Calculated properties

According to r2SCAN+rVV10, SrS2O7 (space group Pmn21) has a total magnetization of 0.00 μB per formula unit.

At the DFT-r2SCAN level, TiPd2Zn (space group I4/mmm) shows a total magnetization of 0.00 μB per formula unit.

At the DFT-r2SCAN level, Y4Fe2In5 (space group P2/m, monoclinic) shows a total magnetization of 0.00 μB per formula unit.

According to DFT-r2SCAN, CoIr5Cu2Al6 (space group Pm, monoclinic) (remark: another spin order may be lower) has a total magnetization of 2.50 μB per formula unit.